Computed values

Compound, Symmetry, System, Functional, Remark, Result
BaReF6, R-3m, "Bi substituting for Re, 1 in 8", DFT-PBEsol, -, "lattice constant a 7.499 Å; c-axis lattice parameter 7.425 Å; doped-site bond distance d_avg, averaged over the 6 nearest neighbours 2.250 Å; relative variation of the volume per atom 2.267 %"
NaBaP3O9, P212121, "interstitial Na, in the growth that favours it most", r²SCAN with HSE06 band edges, further charges may be stable, "E_f(q = +1, E_F = E_VBM) -3.38 eV"
Sb on InAlP2(001), -, -, DFT-r2SCAN, -, interfacial energy γ 0.628 J/m^2
TaS4, "C2/c, #15", -, r²SCAN+rVV10, -, energy above the convex hull 67 meV/atom; E_coh 4.83 eV per atom; D_calc 4.60 g/cc; ΔH_f (incl. SOC) -0.699 eV per atom
Ag2HgSiSe4, "I-4, #82", -, DFT-HSE06, -, calculated minimum direct energy gap 1.40 eV; D_calc 6.05 g/cc; energy relative to competing phases -5 meV/atom
C17H11N5O2, "P-1, #2", -, r²SCAN+rVV10, -, energy separation between the two highest valence bands 0.20 eV
In12Bi3Sb, "P4/mmm, #123", -, r²SCAN+rVV10, -, minimum indium–bismuth bond distance d_min 3.28 Å; minimum In–In interatomic distance 3.28 Å; minimum indium–antimony bond distance d_min 3.28 Å
Ti6MnCu, "I4/mmm, #139", -, DFT-r2SCAN, -, stiffness coefficient c11 189 GPa; stiffness coefficient c12 87.9 GPa; stiffness coefficient c13 86.1 GPa; stiffness coefficient c33 155 GPa; stiffness coefficient c44 70.2 GPa; stiffness coefficient c66 66.9 GPa